Simulation summary

compound	space group	theory	remark	result
RbCd2BO3BrCl	R3	PBEsol	-	volume of the conventional unit cell (hexagonal axes) 697.9 Å³; number of atoms in the cell 27
CdZnS2	P-4m2, tetragonal	PET-OMAD-S (machine-learned potential)	-	unit-cell volume 87.35 Å³; number of formula units Z 1
Mg2LaTaO6	R-3	PBEsol	-	unit-cell volume (hexagonal axes) 383.3 Å³; number of formula units Z 3; volume per atom 12.78 Å³
MgRu2CoC	P4/mmm, tetragonal	rev-vdW-DF2	-	cell volume V (Z = 1) 61.35 Å³
ThCN	C2/m, monoclinic	PBEsol	-	volume of the unit cell (Z = 4) 197.6 Å³
EuZrSi3O9	P-6c2, hexagonal	r2SCAN	-	volume of the unit cell (Z = 2) 382.5 Å³
RhCuAl2	Fm-3m, cubic	AM05	-	unit-cell volume (16 atoms) 210.6 Å³
Sc4Se5S	Pm, monoclinic	r2SCAN	-	unit-cell volume 243.0 Å³; number of formula units Z 1
Cs2Ag2NiPdSe4	Pmm2, orthorhombic	PET-OMat-S (machine-learned potential)	-	cell volume V (Z = 1) 299.2 Å³
sudburyite (PdSb)	P6_3/mmc, hexagonal	r2SCAN+rVV10	-	unit-cell volume (Z = 2) 81.40 Å³; volume per atom 20.35 Å³
BaPt4B4	I4/m	r2SCAN	-	unit cell volume 255.2 Å³; number of formula units Z 2
Li3BiTe4	Cmmm, orthorhombic	HISS	-	volume of the conventional unit cell (16 atoms) 417.1 Å³; volume per atom 26.07 Å³
Hf2Nb2B3	C2/m, monoclinic	PBEsol	-	volume of the unit cell (14 atoms) 201.7 Å³
BaSrIn2Al2Te8	P422	PET-MAD-S 1.6 (machine-learned potential)	-	unit cell volume 513.5 Å³; number of formula units Z 1
HgRu2P	Cmcm, orthorhombic	PBEsol	-	cell volume V (Z = 4) 243.2 Å³
AlB3Sb4	P-6m2	PET-OMat-S+D3(BJ) (machine-learned potential)	doubtful: it relaxed to a cell whose proportions differ from the given one's by over 8%	volume of the conventional unit cell 161.6 Å³; number of atoms in the cell 8
CaRu2O6	Imm2	r2SCAN+rVV10	-	unit cell volume (Z = 2) 211.7 Å³
Cd2Bi	P6_3/mmc, hexagonal	PBE	-	unit cell volume (Z = 2) 161.6 Å³; volume per atom 26.93 Å³
InGaAl2Sb4	Pmm2, orthorhombic	MACE-MPA-0+D3(BJ) (machine-learned potential)	-	volume of the conventional unit cell 241.3 Å³; number of formula units Z 1; volume per atom 30.16 Å³
ordered CuCl0.75Br0.25	P4/mmm, tetragonal	GFN1-xTB (tight binding)	-	volume of the conventional unit cell (8 atoms) 132.8 Å³
Hg3AsSe4Cl	P6_3mc, hexagonal	r2SCAN+rVV10	-	volume of the conventional unit cell (Z = 2) 480.6 Å³
VTeSe	P-1, triclinic	r2SCAN+rVV10	-	volume of the conventional unit cell 282.0 Å³; number of atoms in the cell 12
ZrTi2N3	P2/m, monoclinic	PBE	-	conventional cell volume (12 atoms) 127.0 Å³; volume per atom 10.59 Å³
Na2WO4	Fd-3m	revPBE	-	unit-cell volume (56 atoms) 828.8 Å³
HfWC	P31m, trigonal	r2SCAN+SOC	-	cell volume 125.3 Å³; number of atoms in the cell 9
RbAgCuBr4	P4_2/mmc, tetragonal	r2SCAN	-	unit cell volume (Z = 2) 489.5 Å³
NbS2	R-3m, rhombohedral	r2SCAN+D3(BJ)	-	volume of the conventional unit cell (hexagonal axes, Z = 3) 178.1 Å³; volume per atom 19.79 Å³
Fe5Ni6Cu	Cmmm, orthorhombic	PBEsol	-	unit cell volume (Z = 2) 258.9 Å³
CrCdInF6	P312	SevenNet-l3i5 (machine-learned potential)	-	unit cell volume (9 atoms) 162.0 Å³; volume per atom 18.00 Å³
Ga4Al3N7	R3m, rhombohedral	HISS	-	cell volume V (hexagonal axes) 452.2 Å³; number of formula units Z 3
HfSi	Cmmm, orthorhombic	PET-OMat-S (machine-learned potential)	doubtful: it relaxed to a cell whose proportions differ from the given one's by over 8%	conventional cell volume 71.11 Å³; number of atoms in the cell 4
NiBe	Pm-3m	PBEsol	-	cell volume V 17.25 Å³; number of atoms in the cell 2